Calculated properties

We ran r2SCAN+rVV10 on RbAu4Sb12 (Im-3) and found that its magnetization M is 0.00 Bohr magnetons per atom.